Calculated properties

nickeline (NiAs) [P63/mmc] by CHGNet 0.3.0 (machine-learned potential) → volume of the conventional unit cell 57.48 Å³, number of atoms in the cell 4